First-principles data

## AuGeSi (space group #25)
DFT (r2SCAN) results
real part of the relative permittivity at 633 nm: 5.5
imaginary relative permittivity (2nk) at 633 nm: 11

## Zr2Mo (space group #63)
DFT (r2SCAN) results
real part of the relative permittivity at 633 nm: -1.5
imaginary relative permittivity (2nk) at 633 nm: 21

## La3YCo (space group #12)
DFT (r2SCAN) results
real part of the relative permittivity at 633 nm: -1.1
imaginary relative permittivity (2nk) at 633 nm: 23

## LaRh2Zn2 (space group I4/mmm)
DFT (r2SCAN) results
real part of the relative permittivity at 633 nm: -1.4
imaginary relative permittivity (2nk) at 633 nm: 22

## Au2GeSb (space group #166)
DFT (r2SCAN) results
real part of the relative permittivity at 633 nm: -27
imaginary relative permittivity (2nk) at 633 nm: 23

## CaNbRh2 (space group P4/mmm)
DFT (r2SCAN) results
real part of the relative permittivity at 633 nm: 10
imaginary relative permittivity (2nk) at 633 nm: 18

## BaCa4Zn (space group #123)
DFT (r2SCAN) results
real part of the relative permittivity at 633 nm: -8.6
imaginary relative permittivity (2nk) at 633 nm: 7.1

## Ba2Ga2Ge (space group #12)
DFT (r2SCAN) results
real part of the relative permittivity at 633 nm: 5.2
imaginary relative permittivity (2nk) at 633 nm: 15

## PuB2C (space group #166)
DFT (r2SCAN) results
real part of the relative permittivity at 633 nm: 5.5
imaginary relative permittivity (2nk) at 633 nm: 14

## CaRhAuGa2 (space group P4/nmm)
DFT (r2SCAN) results
real part of the relative permittivity at 633 nm: -9.7
imaginary relative permittivity (2nk) at 633 nm: 15

## Sr2Ag3In (space group Cm)
DFT (r2SCAN) results
real part of the relative permittivity at 633 nm: -8.0
imaginary relative permittivity (2nk) at 633 nm: 15

## Tm4Ir7Ge6 (space group #229)
DFT (r2SCAN) results
real part of the relative permittivity at 633 nm: 20
imaginary relative permittivity (2nk) at 633 nm: 15

## CaMg3Cu2 (space group #191)
DFT (r2SCAN) results
real part of the relative permittivity at 633 nm: -17
imaginary relative permittivity (2nk) at 633 nm: 8.4

## HfZrBiP (space group P-3m1)
DFT (r2SCAN) results
real part of the relative permittivity at 633 nm: 5.0
imaginary relative permittivity (2nk) at 633 nm: 17

## ScPtGa5 (space group #123)
DFT (r2SCAN) results
real part of the relative permittivity at 633 nm: 0.59
imaginary relative permittivity (2nk) at 633 nm: 26

## La3Rh4As4 (space group #71)
DFT (r2SCAN) results
real part of the relative permittivity at 633 nm: 6.0
imaginary relative permittivity (2nk) at 633 nm: 19